Simulation summary

Crystal & Space group & Case & Theory & Result \\
\hline
Ba2SrAg2 & P4/mbm & - & r²SCAN & CIELAB lightness L* 78; CIELAB red-green coordinate a* 8; CIE b* 6; chroma C* 10 \\
Sc3S2 & R-3m & - & r²SCAN & mean Sc Bader volume 16.3 Å³; mean S Bader volume 24.4 Å³ \\
Rb2NbPdS4 & Fddd & - & r2SCAN+rVV10 & distance between the nearest niobium and sulfur atoms 2.31 Å; distance between the nearest palladium and sulfur atoms 2.40 Å; distance between the nearest rubidium and sulfur atoms 3.41 Å \\
Mn7NaO12 & Im-3, no. 204 & - & r2SCAN+U & local magnetic moment on O -0.04 μ_B \\
InSeF & C2/m, no. 12 & n-type conduction & r2SCAN + spin-orbit coupling & (PF/τ)_max (300 K) 2.1 ×10¹⁰ W/(m K² s); (PF/τ)_max (600 K) 5.7 ×10¹⁰ W/(m K² s); (PF/τ)_max (900 K) 10 ×10¹⁰ W/(m K² s) \\
sodium acid fluoride (NaHF2) & R-3m, no. 166 & T = 300 K & r²SCAN & median v_g (heat carriers) 2.7 km s⁻¹ \\
TiP-type HfAs & - & - & r2SCAN+rVV10 & net spin moment 0.0 Bohr magnetons per atom \\
columbium carbide (NbC) & P63/mmc, no. 194 & - & r²SCAN & per-atom electron population of the occupied Nb(4d) states 3.9; per-atom electron population of the occupied C(2p) states 3.3; barycentre of the filled part of the C 2p band referenced to the Fermi energy -4.43 eV \\